Computed values

crystal; space group; theory; atomic volume [A^3/atom]
AgSbP2Se6; R3; r2SCAN+rVV10; 25